Simulation summary

Formula & Symmetry & Method & Remark & Result \\
\hline
RbPO3 & P212121 & DFT (r2SCAN) & - & mass density 3.30 g/cc; signed distance to the hull of all other phases (positive above) -83 meV/atom; atomization energy per atom 4.98 eV per atom \\
amorphous Zn$_{0.53}$Sn$_{0.38}$Ga$_{0.09}$O$_x$ & - & r2SCAN+rVV10 & a learned potential made the glass & ρ 6.07 g/cc \\
amorphous La$_{0.7}$Hf$_{0.3}$O$_x$ & - & r2SCAN+rVV10 & a learned potential made the glass & ρ 7.11 g/cc \\
RbSbZn & F$\bar{4}$3m & DFT (r2SCAN) & - & mass density 4.877 g/cc; average nearest-neighbour interatomic distance 3.112 Å; a 7.187 Å; mean distance between the rubidium site and the 4 closest atoms 3.112 Å \\